DFT results

With r²SCAN, we obtain for BaAl3 in Pmma an interband imaginary permittivity ε″ at 0.5 eV of 55, an interband imaginary permittivity ε″ at 0.75 eV of 36, an interband imaginary permittivity ε″ at 1 eV of 32, an interband imaginary permittivity ε″ at 1.25 eV of 30, an interband imaginary permittivity ε″ at 1.5 eV of 28 and an interband imaginary permittivity ε″ at 2 eV of 25.

With r²SCAN, we obtain for InRh2Ti in I4/mmm an interband imaginary permittivity ε″ at 3 eV of 23 and an interband imaginary permittivity ε″ at 5 eV of 8.1.

Calculations on AlSiW in P3212 with r²SCAN yield an interband imaginary permittivity ε″ at 0.5 eV of 26, an interband imaginary permittivity ε″ at 0.75 eV of 11, an interband imaginary permittivity ε″ at 1 eV of 8.6, an interband imaginary permittivity ε″ at 1.25 eV of 11, an interband imaginary permittivity ε″ at 1.5 eV of 11 and an interband imaginary permittivity ε″ at 2 eV of 15.

With r²SCAN, we obtain for Ga4Ru2Y3 in C2/m an interband imaginary permittivity ε″ at 0.5 eV of 68, an interband imaginary permittivity ε″ at 0.75 eV of 46, an interband imaginary permittivity ε″ at 1 eV of 33, an interband imaginary permittivity ε″ at 1.25 eV of 28, an interband imaginary permittivity ε″ at 1.5 eV of 25 and an interband imaginary permittivity ε″ at 2 eV of 18.

Calculations on CS3Te3Y8 in R-3m with r2SCAN+rVV10 yield an interband imaginary permittivity ε″ at 3 eV of 4.6 and an interband imaginary permittivity ε″ at 5 eV of 6.1.

With r²SCAN, we obtain for Al2RhSc3 in P4/mmm an interband imaginary permittivity ε″ at 0.5 eV of 24, an interband imaginary permittivity ε″ at 0.75 eV of 18, an interband imaginary permittivity ε″ at 1 eV of 16, an interband imaginary permittivity ε″ at 1.25 eV of 22, an interband imaginary permittivity ε″ at 1.5 eV of 28 and an interband imaginary permittivity ε″ at 2 eV of 26.

Calculations on GeSi2V5 in I4/mcm with r²SCAN yield an interband imaginary permittivity ε″ at 0.5 eV of 72, an interband imaginary permittivity ε″ at 0.75 eV of 56, an interband imaginary permittivity ε″ at 1 eV of 41, an interband imaginary permittivity ε″ at 1.25 eV of 29, an interband imaginary permittivity ε″ at 1.5 eV of 25 and an interband imaginary permittivity ε″ at 2 eV of 20.

Calculations on Al4InPt3Sr2 in P-4m2 with r²SCAN yield an interband imaginary permittivity ε″ at 0.5 eV of 58, an interband imaginary permittivity ε″ at 0.75 eV of 41, an interband imaginary permittivity ε″ at 1 eV of 34, an interband imaginary permittivity ε″ at 1.25 eV of 25, an interband imaginary permittivity ε″ at 1.5 eV of 20 and an interband imaginary permittivity ε″ at 2 eV of 15.

With r²SCAN, we obtain for ordered NiGa0.5Al0.5 in Fm-3m an interband imaginary permittivity ε″ at 3 eV of 12 and an interband imaginary permittivity ε″ at 5 eV of 6.9.

Calculations on ordered Ta0.2Nb0.8Rh in P4/mmm with r²SCAN yield an interband imaginary permittivity ε″ at 3 eV of 19 and an interband imaginary permittivity ε″ at 5 eV of 15.

With r2SCAN+rVV10, we obtain for AsBiCa2In in P21/m an interband imaginary permittivity ε″ at 3 eV of 11 and an interband imaginary permittivity ε″ at 5 eV of 7.9.

Calculations on MnNi7 in Fm-3m with r²SCAN yield an interband imaginary permittivity ε″ at 0.5 eV of 42, an interband imaginary permittivity ε″ at 0.75 eV of 34, an interband imaginary permittivity ε″ at 1 eV of 28, an interband imaginary permittivity ε″ at 1.25 eV of 28, an interband imaginary permittivity ε″ at 1.5 eV of 24 and an interband imaginary permittivity ε″ at 2 eV of 18.